AcRhPO in P4/nmm by r²SCAN → E_form -2.22 eV per atom
Cd6S2SeTe3 in P3m1, trigonal by PBEsol → E_form -0.46 eV per atom
KBiF4 in Pnma, orthorhombic by r²SCAN → E_form -2.79 eV per atom
BaSrMn4O8 in P-31m, trigonal by BEEF-vdW (remark: doubtful: it includes the strain energy of another functional's geometry) → E_form -2.04 eV per atom
GdBiTi2O7 in P21, monoclinic by r2SCAN+U → E_form -3.03 eV per atom
PdZn5 in Amm2, orthorhombic by HSE06 (remark: doubtful: it includes the strain energy of another functional's geometry) → E_form -0.25 eV per atom
RbHg2GaF8 in P-1 by r²SCAN → E_form -2.26 eV per atom
Gd2O3 in Pbca, orthorhombic by HSE06 → E_form -3.44 eV per atom; vs observed: Gd2O3 (Ia-3): formation enthalpy = -434 kcal/mol (298 K)
Mg5TiIr6 in Immm by r²SCAN → E_form -0.52 eV per atom
Tl4SnSe3 in I4/mcm, tetragonal by r2SCAN+rVV10 → E_form -0.41 eV per atom
Al2CS in P-4m2 by r²SCAN → E_form -0.71 eV per atom
Pd2GeS6 in C2/m, monoclinic by RPA@r2SCAN → E_form -0.34 eV per atom